First-principles data

compound  space group  case  theory  remark  surface energy γ [J m⁻²]
Ag2VO(P2O7)  No. 14  (0 1 1) face, Ag (out of Ag2O) termination above a half layer of O, a half layer of O, AgO (out of Ag2O) and O  r2SCAN+U  -  0.59
Zr2Ta2MoC5  Imm2  (010) surface, 4.5 Å film  HISS  doubtful: it includes the strain energy of another functional's geometry  1.73
LaTaON2  Ima2  (100) surface  r2SCAN+rVV10  -  1.76
PbZrO3  Pbam  (110) surface  DFT (r2SCAN)  -  0.99
Sm2O2(CO3)  No. 63  (1 0 0) face  DFT (r2SCAN)  -  0.89
Ni-Au-Ag compound NiAu4Ag  No. 123  (1 0 1) face, 11.1 Å slab  mBEEF  doubtful: it includes the strain energy of another functional's geometry  1.05
Ca-Mg-Ni compound CaMgNi4  No. 216  (1 0 0) face  DFT (r2SCAN)  -  1.55
HfMnSb2 (hafnium manganese antimonide)  No. 164  (01-11) face  DFT-PBEsol  -  0.78
WB4 (tungsten boride)  No. 194  (20-21) face  DFT (r2SCAN)  -  3.04
TlCdCrCl6 (thallium cadmium chromium chloride)  No. 149  (11-20) face, 13.0 Å slab  optB88-vdW  doubtful: it includes the strain energy of another functional's geometry  0.37
Na2MgSiS4(1 1 -1)  No. 15  -  r2SCAN+rVV10  -  0.47
ordered BeSn0.5Ge0.5P2(2 1 3)  No. 82  -  r2SCAN+rVV10  -  1.27
La3Th9Sb13Te3(10-11)  No. 146  -  r2SCAN+rVV10  may be polar  0.98
Sr2AlSi2O6N(1 0 1)  No. 113  -  DFT (r2SCAN)  -  1.43
BaRuO4F(0 2 1)  No. 2  O termination above O, O, O and BaRuF  DFT (r2SCAN)  -  0.17
T2-phase Ta5GeB2(0 0 1)  -  -  DFT (r2SCAN)  -  2.66
Mg3Hg2Se5  C2  (101) surface  r2SCAN+rVV10  -  0.49
Y-Pd-Sn compound Y3Pd2Sn3  No. 189  (10-10) face, 13.1 Å slab  DFT-PBEsol  -  1.42
Mg6CBi2  Fm-3m  (111) surface  DFT (r2SCAN)  -  0.61
hexagonal TiB2(10-12)  -  -  DFT (r2SCAN)  -  3.91
Ba3In2O6  I4/mmm  (100) surface  DFT (r2SCAN)  -  0.82
EuHg3  P63/mmc  (0001) surface, 7.6 Å film  hybrid DFT (HSE06)  not the ground state; doubtful: it includes the strain energy of another functional's geometry  0.44
RbSr(CO3)F  P-6m2  (21-30) surface  DFT (r2SCAN)  -  0.51
Ba2PbF6 (barium lead fluoride)  No. 71  (0 0 1) face, 6.4 Å slab  SOGGA  -  0.48